Crystal, Space group, Case, Theory, Result, measured
K3(SeO4)F, I4/mcm, -, DFT-r2SCAN, heat capacity Cv at 50 K 65.7 J/(mol K); heat capacity Cv at 100 K 121.5 J/(mol K); heat capacity Cv at 200 K 165.6 J/(mol K); heat capacity Cv at 298 K 185.4 J/(mol K); heat capacity Cv at 600 K 210.6 J/(mol K); heat capacity Cv at 1000 K 218.7 J/(mol K), -
Au, -, -, PET-OMAD-S (machine-learned potential), average linear thermal expansion coefficient at 300 K 16.72 10⁻⁶/K; heat-capacity-weighted average of the mode Grüneisen parameters at 300 K 3.353; isobaric heat capacity at 300 K 25.77 J/(mol K); entropy at 298.15 K 48.54 J/(mol K), "linear thermal expansion coefficient 14.1 10⁻⁶/K (300 K), Grüneisen parameter 2.9 (300 K, nominal value), heat capacity 25.5 J/(mol K) (fcc, 293 K), standard entropy 47.4 J/(mol K) (fcc, 298 K)"
BaCo6As4(1 0 1) slab, I4/mmm, 7.4 Å film, PBEsol+DMFT, electronic specific heat coefficient Cel/T 94.16 mJ/(mol K²), -
Ti2VNi9, P4/mmm, -, DFT-r2SCAN, E_above_hull 40 meV per atom; E_coh 5.00 eV atom⁻¹; density of states at the Fermi energy 0.33 per eV per atom; band-structure Sommerfeld coefficient γ_band 9.4 mJ/(mol K²); D_calc 8.28 g/cm3, -
Ru2IrNi2Al5, P4mm, -3% uniaxial strain along [100], PBEsol+DMFT, electronic specific heat coefficient Cel/T 11.30 mJ/(mol K²), -
SrCo2Ge2, I4/mmm, -, PBEsol+DMFT, electronic specific heat coefficient Cel/T 6.280 mJ/(mol K²), -
Sr3CdIrO6, R-3c, -, DFT-r2SCAN, phonon contribution to the entropy (T = 50 K) 21 J/(mol K); phonon contribution to the entropy (T = 100 K) 77 J/(mol K); phonon contribution to the entropy (T = 200 K) 188 J/(mol K); phonon contribution to the entropy (T = 298 K) 274 J/(mol K); phonon contribution to the entropy (T = 600 K) 449 J/(mol K); phonon contribution to the entropy (T = 1000 K) 585 J/(mol K), -
Sr2Ni3PtGe4, P-4m2, -, DFT-r2SCAN, E_above_hull 49 meV per atom; E_coh 4.44 eV atom⁻¹; density of states at the Fermi energy 0.52 per eV per atom; band-structure Sommerfeld coefficient γ_band 12.3 mJ/(mol K²); D_calc 7.82 g/cm3; E_form (SOC) -0.563 eV atom⁻¹, -
NbPtGe, P-6m2, -, PBEsol+DMFT, electronic specific heat coefficient Cel/T 5.709 mJ/(mol K²), -
LaCrAl4, Pmma, -, DFT-r2SCAN, E_above_hull 95 meV per atom; E_coh 3.93 eV atom⁻¹; density of states at the Fermi energy 0.28 per eV per atom; band-structure Sommerfeld coefficient γ_band 3.96 mJ/(mol K²); D_calc 4.26 g/cm3, -
Au8Ga2Sn, C2/m, -, DFT-r2SCAN, E_above_hull 56 meV per atom; E_coh 3.35 eV atom⁻¹; density of states at the Fermi energy 0.30 per eV per atom; band-structure Sommerfeld coefficient γ_band 7.7 mJ/(mol K²); D_calc 14.7 g/cm3; E_form (SOC) -0.051 eV atom⁻¹, -
Ca2Rh, Fm-3m, -, DFT-r2SCAN, phonon contribution to the entropy (T = 50 K) 18.6 J/(mol K); phonon contribution to the entropy (T = 100 K) 49.8 J/(mol K); phonon contribution to the entropy (T = 200 K) 94.2 J/(mol K); phonon contribution to the entropy (T = 298 K) 122.7 J/(mol K); phonon contribution to the entropy (T = 600 K) 174.0 J/(mol K); phonon contribution to the entropy (T = 1000 K) 212.1 J/(mol K), -
ordered Sc0.6Al0.4N, I4/mmm, -, DFT-PBEsol, lowest Γ-point phonon frequency excluding acoustic modes (imaginary reported as negative) 143.9 cm^-1; average linear thermal expansion coefficient at 300 K 10.94 10⁻⁶/K; heat-capacity-weighted average of the mode Grüneisen parameters at 300 K 2.386; isobaric heat capacity at 300 K 38.18 J/(mol K); entropy at 298.15 K 32.36 J/(mol K), -
AgCuAl2, Pmmm, -, DFT-PBEsol, lowest Γ-point phonon frequency excluding acoustic modes (imaginary reported as negative) 61.46 cm^-1; average linear thermal expansion coefficient at 300 K 20.79 10⁻⁶/K; heat-capacity-weighted average of the mode Grüneisen parameters at 300 K 2.556; isobaric heat capacity at 300 K 98.76 J/(mol K); entropy at 298.15 K 138.32 J/(mol K), -
CsCrCl3, C2/c, -, r2SCAN+U+rVV10, heat capacity Cv at 50 K 51.0 J/(mol K); heat capacity Cv at 100 K 87.5 J/(mol K); heat capacity Cv at 200 K 112.0 J/(mol K); heat capacity Cv at 298 K 118.5 J/(mol K); heat capacity Cv at 600 K 123.0 J/(mol K); heat capacity Cv at 1000 K 124.0 J/(mol K), "CsCrCl3 (phase not stated): heat capacity 127.9 J/(mol K) (298 K, adiabatic calorimetry)"
Zr27Ti26C54As, P-1, element: As, "a learned potential, harmonic, on a structure that the potential relaxed and DFT didn't", upper edge divided by lower edge of the lowest-frequency gap in the phonon spectrum computed with a machine-learning force field (1 without a gap) 1.08; zero-point vibrational energy (ZPVE) from a machine-learning interatomic potential 76.1 meV per atom; vibrational entropy at 298 K from a machine-learning potential 1598 J/(mol K); average vibrational frequency of As from a machine-learning potential 97 cm^-1; rms displacement of As along one axis at 298 K from a machine-learned potential 0.125 Å, -
CaPd4Si2, P42/mnm, -, DFT-r2SCAN, E_above_hull 21 meV per atom; E_coh 4.74 eV atom⁻¹; density of states at the Fermi energy 0.51 per eV per atom; band-structure Sommerfeld coefficient γ_band 8.40 mJ/(mol K²); D_calc 7.58 g/cm3, -
Nb2SiC, P63/mmc, -1% biaxial strain in the (0001) plane, PBEsol+DMFT, electronic specific heat coefficient Cel/T 3.508 mJ/(mol K²), -
ordered Ge0.25Si0.75, Fmm2, -, DFT-PBEsol, lowest Γ-point phonon frequency excluding acoustic modes (imaginary reported as negative) 115.8 cm^-1; average linear thermal expansion coefficient at 300 K 2.587 10⁻⁶/K; heat-capacity-weighted average of the mode Grüneisen parameters at 300 K 0.388; isobaric heat capacity at 300 K 20.92 J/(mol K); entropy at 298.15 K 23.41 J/(mol K), -
MgZr4Cu, P4/mmm, -, DFT-r2SCAN, E_above_hull 12 meV per atom; E_coh 4.79 eV atom⁻¹; density of states at the Fermi energy 0.65 per eV per atom; band-structure Sommerfeld coefficient γ_band 9.12 mJ/(mol K²); D_calc 5.89 g/cm3, -
ScHfRuIr, Imm2, -, PBEsol+DMFT, electronic specific heat coefficient Cel/T 2.092 mJ/(mol K²), -
Dy5Pd2In4, Pbam, -, DFT-r2SCAN, E_above_hull 0.0 meV per atom; density of states at the Fermi energy 0.60 per eV per atom; band-structure Sommerfeld coefficient γ_band 15.5 mJ/(mol K²); D_calc 9.31 g/cm3, -
ordered Ca0.25Sr0.75S, P4/mmm, -, DFT-r2SCAN, lowest Γ-point phonon frequency excluding acoustic modes (imaginary reported as negative) 64.70 cm^-1; average linear thermal expansion coefficient at 300 K 13.32 10⁻⁶/K; linear thermal expansivity normal to the c-axis at 300 K 13.86 10⁻⁶/K; αc at 300 K 12.25 10⁻⁶/K; heat-capacity-weighted average of the mode Grüneisen parameters at 300 K 1.474; isobaric heat capacity at 300 K 47.82 J/(mol K), -
Rb2Cd3ScF12, R-3m, -, DFT-r2SCAN, E_above_hull 78 meV per atom; E_coh 3.89 eV atom⁻¹; density of states at the Fermi energy 0.13 per eV per atom; band-structure Sommerfeld coefficient γ_band 5.6 mJ/(mol K²); D_calc 3.84 g/cm3, -